- Ti2ZrMoSe8, freestanding sheet: optPBE-vdW density of states within about 0.4 eV of the Fermi level 0.444 states/eV per atom, spin polarisation near the Fermi level 16.29 %, largest spin moment on one atom 1.255 μB
- Ag2GaGeTe4 (I-4, tetragonal), neutral vacant gallium site, 32 atoms per supercell: PBEsol density of states within about 0.4 eV of the Fermi level 0.273 states/eV per atom
- AuAg5In2 (Pbam, orthorhombic), neutral indium antisite on the silver site (site 2 of 3), 32 atoms per supercell: HSE06 density of states within about 0.4 eV of the Fermi level 0.256 states/eV per atom
- SrFeN2 (Cmce, orthorhombic), +0.75% equibiaxial strain in (100): vdW-DF-cx density of states within about 0.4 eV of the Fermi level 0.622 states/eV per atom
- Hf4AuGeN2 (P-6m2, hexagonal): HSE06 density of states within about 0.4 eV of the Fermi level 0.315 states/eV per atom
- Ag3Cu2Al3 (R3m, rhombohedral), substitutional gallium on the aluminum site (next to 9 Al and 3 Cu), 1 in every 12 substituted: r²SCAN density of states within about 0.4 eV of the Fermi level 0.258 states/eV per atom
- RuNiCu8Al2 (P3m1, trigonal), neutral ruthenium antisite on the copper site (site 8 of 8), 36 atoms per supercell: PBEsol density of states within about 0.4 eV of the Fermi level 0.561 states/eV per atom
- Fe3Co3PdNi5 (Pmm2, orthorhombic), external pressure of 8 GPa: PBEsol density of states within about 0.4 eV of the Fermi level 0.839 states/eV per atom, spin polarisation near the Fermi level -44.66 %, largest spin moment on one atom 2.760 μB